Computed values

## CaIrZnSn (Amm2)
DFT (r2SCAN) results
volume of the conventional unit cell (Z = 4): 331.7 Å³
volume per atom: 20.73 Å³

## triclinic Hg2SSe (P1)
Stillinger-Weber (force field) results
volume of the conventional unit cell: 212.6 Å³
number of atoms in the cell: 8
volume per atom: 26.58 Å³

## PbSiCSn (R3m)
r²SCAN+rVV10 results
volume of the conventional unit cell (hexagonal axes, Z = 3): 236.5 Å³
volume per atom: 19.71 Å³

## tetragonal W5Ge3 (I4/mcm)
DFT (r2SCAN) results
volume of the conventional unit cell (32 atoms): 490.9 Å³

## Mg2SnMoSe6 (R-3m)
r²SCAN+rVV10 results
volume of the conventional unit cell (hexagonal axes, 30 atoms): 756.0 Å³

## GaAlN2 (P3m1)
SevenNet-l3i5 (machine-learned potential) results
volume of the conventional unit cell: 89.36 Å³
number of formula units Z: 2

## cubic IrPdSi (F-43m)
SOGGA results
volume of the conventional unit cell: 175.0 Å³
number of formula units Z: 4
volume per atom: 14.58 Å³

## monoclinic potassium bisulfide (P2_1/m)
DFT (PBEsol) results
volume of the conventional unit cell: 132.3 Å³
number of formula units Z: 2
volume per atom: 22.06 Å³